crystal & symmetry & case & method & remark & result \\
\hline
4H-SiC & P63mc & B on C's site & HSE06 & shallow levels aren't counted & maximum stable charge 1 e; most negative stable charge state -1 e \\
wurtzite ZnO & P63mc & Mg on Zn's site next to Na on Zn's site & HSE06 & a level of Mg_Zn–Na_Zn(0) may be missing; shallow levels aren't counted & maximum stable charge 0 e \\
wurtzite GaN & P63mc & Al on Ga's site next to Be on Ga's site & HSE06 & shallow levels aren't counted & maximum stable charge 0 e; most negative stable charge state -1 e \\
monoclinic HfO2 & P21/c & Si on Hf's site & HSE06 & shallow levels aren't counted & maximum stable charge 1 e \\
2H-MoS$_2$ & P6$_3$/mmc, no. 194 & nearest-neighbor Cl$_{S}$–Nb$_{Mo}$ pair & HSE06 & shallow levels aren't counted & maximum stable charge 0 e; most negative stable charge state -1 e \\
zinc-blende SiGe & F$\bar{4}$3m, no. 216 & nearest-neighbor C$_{Si}$–v$_{Si}$ pair, an ordered alloy & HSE06 & C_Si–v_Si can rearrange into a lower defect; shallow levels aren't counted & maximum stable charge 1 e \\
diamond (C) & - & nearest-neighbor Al$_{C}$–H$_{i}$ pair & HSE06 & shallow levels aren't counted & maximum stable charge 0 e; most negative stable charge state -2 e \\
GaAs & - & nearest-neighbor N$_{As}$–Li$_{i}$ pair & HSE06 & shallow levels aren't counted & maximum stable charge 1 e \\
MgO & - & nearest-neighbor Al$_{Mg}$–H$_{i}$ pair & HSE06 & shallow levels aren't counted & maximum stable charge 2 e; most negative stable charge state 0 e \\
Si & - & nearest-neighbor Sb$_{Si}$–C$_{i}$ pair & HSE06 & shallow levels aren't counted & maximum stable charge 2 e; most negative stable charge state -1 e \\
monoclinic ZrO$_2$ & - & nearest-neighbor Ca$_{Zr}$–La$_{Zr}$ pair & HSE06 & the host may rearrange around Ca_Zr–La_Zr(+2); shallow levels aren't counted & maximum stable charge 2 e \\
bixbyite Sc$_2$O$_3$ & - & nearest-neighbor Al$_{Sc}$–v$_{Sc}$ pair & HSE06 & the host may rearrange around Al_Sc–v_Sc(+2); shallow levels aren't counted & maximum stable charge 2 e \\
beta-Ga$_2$O$_3$ & - & nearest-neighbor In$_{Ga}$–N$_{O}$ pair & HSE06 & In_Ga–N_O(+5) can rearrange into a lower defect; the host may rearrange around In_Ga–N_O(+5); In_Ga–N_O(+5) may not be converged; shallow levels aren't counted & maximum stable charge 5 e \\
zircon (ZrSiO$_4$) & - & nearest-neighbor P$_{Si}$–Y$_{Zr}$ pair & HSE06 & shallow levels aren't counted & maximum stable charge 1 e; most negative stable charge state -2 e \\
h-BN & P6$_3$/mmc, no. 194 & v$_{N}$ & HSE06 & shallow levels aren't counted & maximum stable charge 1 e; most negative stable charge state -1 e \\
bixbyite In$_2$O$_3$ & Ia$\bar{3}$, no. 206 & nearest-neighbor Si$_{In}$–Ti$_{In}$ pair & HSE06 & shallow levels aren't counted & maximum stable charge 3 e; most negative stable charge state 2 e \\